DFT results

When Cu₅SnO₄(BO₃)₂ (P2₁/c, monoclinic) is calculated with Boltzmann equation in r²SCAN+U, the off-diagonal share of the phonon thermal conductivity at 300 K in an r2SCAN+U BTE calculation is 16.21 % and the mean phonon Γ/ω at 300 K (r2SCAN+U BTE) is 1.72 %.
We ran Boltzmann equation in r²SCAN+U on BaCu(AsO4)F (P212121) and found that its off-diagonal share of the phonon thermal conductivity at 300 K in an r2SCAN+U BTE calculation is 28.25 % and its average frequency-normalised phonon broadening at 300 K at the r2SCAN+U level is 4.0 %.